DFT results

Compound  Symmetry  Functional  E_hull [meV atom⁻¹]  Cohesive energy of the solid [eV/atom]  DOS at EF [per eV per atom]  Bare linear specific-heat coefficient γb [mJ/(mol K²)]  Density [g/cc]
AgNb2S2Se4  #12  r2SCAN+rVV10  76  4.46  0.56  11.79  5.73